Calculated properties

At the rev-vdW-DF2 level, Cs2ZrBr5I (I4mm) shows a volume of the unit cell (18 atoms) of 674.4 Å³ and a volume per atom of 37.47 Å³.

According to r²SCAN+rVV10, In3AsSe3 (Pmn2_1) has a volume of the unit cell of 408.1 Å³ and a number of atoms in the cell of 14.